Simulation summary

Task: estimate the GGA-PBEsol result for cubic ErPdCu4 [#216].
Answer: unit cell volume 336.1 Å³, number of formula units Z 4 and volume per atom 14.01 Å³

Q: What does r²SCAN give for Y2AgGa [Amm2]?
A: The unit cell volume is 193.7 Å³ and the number of formula units Z is 2.

Task: estimate the GGA-PBEsol result for BaCaTi2O6 [P4/mmm].
Answer: unit cell volume 119.2 Å³ and number of atoms in the cell 10

Task: estimate the r²SCAN result for trigonal Co2Zn [#164].
Answer: unit cell volume 34.59 Å³ and number of formula units Z 1

Task: estimate the PET-MAD-S 1.6+D3(BJ) (machine-learned potential) result for triclinic Ge4Te3SSe4 [#1].
Answer: unit cell volume 357.8 Å³ and number of formula units Z 1

Q: What does r²SCAN give for BaCdOS [Pnma]?
A: The unit cell volume (Z = 4) is 390.9 Å³.

Task: estimate the GGA-PBEsol result for rhombohedral Hg [#166].
Answer: unit cell volume (hexagonal axes, 3 atoms) 73.59 Å³ and volume per atom 24.53 Å³

Task: estimate the SCAN result for hP12-WB2 [P63/mmc].
Answer: unit cell volume 108.5 Å³ and number of formula units Z 4

Q: What does PET-OMAD-S (machine-learned potential) give for CsNaZnS2 [C2/c]?
A: The unit cell volume is 514.7 Å³ and the number of formula units Z is 4.

Q: What does DFT-LDA give for trigonal Ge2ScInS5 [#156]?
A: The unit cell volume is 358.8 Å³, the number of atoms in the cell is 18 and the volume per atom is 19.93 Å³.

Q: What does N12 give for trigonal Rh5Pd [#164]?
A: The unit cell volume is 83.11 Å³ and the number of atoms in the cell is 6.

Q: What does r²SCAN give for CaTc2F11 [I4/mcm]?
A: The unit cell volume is 805.8 Å³, the number of formula units Z is 4 and the volume per atom is 14.39 Å³.